According to r²SCAN, HfVPd6 [P4/mmm] has an interband ε_2 at 3 eV of 21 and an interband ε_2 at 5 eV of 7.0.

At the r²SCAN level, tetragonal TiV2Mo5 [I4/mmm, No. 139] shows an interband ε_2 at 0.5 eV of 70, an interband ε_2 at 0.75 eV of 44, an interband ε_2 at 1 eV of 31, an interband ε_2 at 1.25 eV of 31, an interband ε_2 at 1.5 eV of 30 and an interband ε_2 at 2 eV of 28.

According to r²SCAN, tetragonal CoNiPt [I4mm, No. 107] has an interband ε_2 at 0.5 eV of 79, an interband ε_2 at 0.75 eV of 55, an interband ε_2 at 1 eV of 46, an interband ε_2 at 1.25 eV of 39, an interband ε_2 at 1.5 eV of 30 and an interband ε_2 at 2 eV of 29.

At the r²SCAN level, rhombohedral Y2CBi [R-3m, No. 166] shows an interband ε_2 at 0.5 eV of 23, an interband ε_2 at 0.75 eV of 26, an interband ε_2 at 1 eV of 26, an interband ε_2 at 1.25 eV of 11, an interband ε_2 at 1.5 eV of 12 and an interband ε_2 at 2 eV of 12.

According to r²SCAN, orthorhombic Mn2AlSi [Pmmm, No. 47] has an interband ε_2 at 3 eV of 16 and an interband ε_2 at 5 eV of 9.5.

According to r²SCAN, La2AgSn2 [P4/mbm] has an interband ε_2 at 0.5 eV of 34, an interband ε_2 at 0.75 eV of 21, an interband ε_2 at 1 eV of 20, an interband ε_2 at 1.25 eV of 17, an interband ε_2 at 1.5 eV of 18 and an interband ε_2 at 2 eV of 18.

At the r²SCAN level, trigonal SrCaZn2Ge2 [P-3m1, No. 164] shows an interband ε_2 at 0.5 eV of 3.0, an interband ε_2 at 0.75 eV of 0.15, an interband ε_2 at 1 eV of 1.5, an interband ε_2 at 1.25 eV of 14, an interband ε_2 at 1.5 eV of 22 and an interband ε_2 at 2 eV of 31.

At the r²SCAN level, tetragonal Ca3ZnIn12 [P4/mmm, No. 123] shows an interband ε_2 at 3 eV of 5.9 and an interband ε_2 at 5 eV of 3.4.

At the r²SCAN level, monoclinic Pd6Au2Sb [C2/m, No. 12] shows an interband ε_2 at 3 eV of 9.7 and an interband ε_2 at 5 eV of 5.8.

According to r2SCAN+rVV10, monoclinic Ba3Au2P4 [C2/m, No. 12] has an interband ε_2 at 3 eV of 8.9 and an interband ε_2 at 5 eV of 6.6.

At the r²SCAN level, tetragonal Sc2Cu4As5 [I4/mmm, No. 139] shows an interband ε_2 at 3 eV of 13 and an interband ε_2 at 5 eV of 9.4.

At the r²SCAN level, monoclinic PdAu6Al2 [C2/m, No. 12] shows an interband ε_2 at 0.5 eV of 125, an interband ε_2 at 0.75 eV of 52, an interband ε_2 at 1 eV of 28, an interband ε_2 at 1.25 eV of 20, an interband ε_2 at 1.5 eV of 16 and an interband ε_2 at 2 eV of 9.8.